Calculated properties

hybrid DFT (HSE06) gives CaPbSe2 in I41/amd (carriers: both) a p-type Fermi surface complexity factor calculated with the HSE06 hybrid functional of 14.1, an assured valence-band Fermi surface complexity factor Nv*K* from HSE06 of 14.1, a smallest HSE06 direct gap between the top two valence bands near the band edge of 0.03 eV and an average effective mass of the heavier carrier (HSE06) of 0.23 m_0.